Simulation summary

Crystal, Symmetry, Method, Result
As3 Ge2 Si1, "C2/m, monoclinic", DFT-HSE06, electronic permittivity 10.9; refractive index 3.30; birefringence 0.407; reflectance below the gap 0.287; electronic polarisability 25.7 Å³ per formula unit
SrNi5Si2, Immm, DFT-r2SCAN, nearest neighbours (Ni–Si) 2.22 Å; nearest neighbours (Sr–Si) 3.07 Å